Computed values

## TiCa2O4 [I4/mmm]
MACE-MPA-0 (machine-learned potential) results
unit cell volume: 178.2 Å³
number of formula units Z: 2

## Na3TeF7 [Cm]
r2SCAN+rVV10 results
volume of the unit cell (Z = 2): 306.5 Å³
volume per atom: 13.93 Å³

## Hg4CdSeTe4 [Imm2]
r2SCAN+rVV10 results
volume of the conventional unit cell (20 atoms): 668.5 Å³

## Al3BiLa2O9 [P-3m1]
r²SCAN results
unit cell volume: 161.7 Å³
number of formula units Z: 1
volume per atom: 10.78 Å³

## CoPSe4 [C2/m]
r2SCAN+rVV10 results
conventional cell volume: 240.5 Å³
number of atoms in the cell: 12
volume per atom: 20.05 Å³

## vysotskite (PdS) [P4_2/m]
r²SCAN results
unit-cell volume: 278.2 Å³
number of atoms in the cell: 16

## Al4InFe5 [P4/mmm]
MACE-MPA-0 (machine-learned potential) results
volume of the unit cell (10 atoms): 127.9 Å³

## antiperovskite AlSc3C [Pm-3m]
TM results
cell volume V: 90.57 Å³
number of atoms in the cell: 5